Simulation summary

## Mn3Fe2Co in Cmm2, (010) surface, 3.9 Å film
MEAM (force field) results
specific surface energy: 1.90 J/m^2

## Mg6Bi2PN in Fm-3m
r2SCAN meta-GGA results
C11: 129 GPa
C12: 33.4 GPa
C44: 37.9 GPa